Calculated properties

baddeleyite (ZrO<sub>2</sub>), uniaxial strain ε = -3.6% along [010]; r²SCAN; longest Zr–neighbour distance in the first coordination sphere: 2.286 Å; average transverse strain: 1.414 %